Simulation summary

| Compound | Space group | Theory | Result |
|---|---|---|---|
| CsK2Bi2Br9 | P321, no. 150 | r2SCAN+rVV10 | density of states effective mass for electrons 0.66 m0; effective density of states in the conduction band at 300 K 1.4e+19 cm^-3; E_CB2 − E_CB1 0.26 eV; mh* 1.1 m0; hole DOS effective mass 2.6 m0; effective valence band density of states (300 K) 1.1e+20 cm^-3 |
| K3NaNp2O9 | P-3m1, no. 164 | DFT-r2SCAN | density of states effective mass for electrons 31 m0; effective density of states in the conduction band at 300 K 4.4e+21 cm^-3; E_CB2 − E_CB1 0.00 eV; mh* 3.4 m0; hole DOS effective mass 7.7 m0; effective valence band density of states (300 K) 5.3e+20 cm^-3 |
| TlFeCl3 (thallium iron trichloride) | C2/c, no. 15 | r2SCAN+U+rVV10 | density of states effective mass for electrons 12 m0; effective density of states in the conduction band at 300 K 1e+21 cm^-3; energy offset of the next same-spin conduction band 0.11 eV; hole DOS effective mass 18 m0; effective valence band density of states (300 K) 2e+21 cm^-3; energy separation to the next valence band of the same spin 0.40 eV |
| K2HgZnF6 | Fm-3m, no. 225 | DFT-r2SCAN | density of states effective mass for electrons 0.48 m0; effective density of states in the conduction band at 300 K 8.3e+18 cm^-3; mh* 1.1 m0; hole DOS effective mass 7.1 m0; effective valence band density of states (300 K) 4.8e+20 cm^-3; energy separation ΔE to the next valence band 0.00 eV |
| NaC3O3N3H3Cl | P63/mmc, no. 194 | DFT-r2SCAN | density of states effective mass for electrons 3.9 m0; effective density of states in the conduction band at 300 K 1.9e+20 cm^-3; E_CB2 − E_CB1 0.17 eV; mh* 3.1 m0; hole DOS effective mass 9.2 m0; effective valence band density of states (300 K) 7e+20 cm^-3 |
| RbAgPS3 | C2/m | r2SCAN+rVV10 | density of states effective mass for electrons 0.89 m0; effective density of states in the conduction band at 300 K 2.1e+19 cm^-3; E_CB2 − E_CB1 0.89 eV; mh* 1.3 m0; hole DOS effective mass 2.2 m0; effective valence band density of states (300 K) 8.2e+19 cm^-3 |
| SrY2O4 | Pnma | DFT-r2SCAN | density of states effective mass for electrons 0.86 m0; effective density of states in the conduction band at 300 K 2e+19 cm^-3; E_CB2 − E_CB1 0.34 eV; mh* 3.0 m0; hole DOS effective mass 2.9 m0; effective valence band density of states (300 K) 1.2e+20 cm^-3 |
| SrGa12O19 (strontium hexagallate) | P63/mmc, no. 194 | DFT-r2SCAN | density of states effective mass for electrons 0.28 m0; effective density of states in the conduction band at 300 K 3.8e+18 cm^-3; E_CB2 − E_CB1 0.29 eV; mh* 2.9 m0; hole DOS effective mass 3.2 m0; effective valence band density of states (300 K) 1.4e+20 cm^-3 |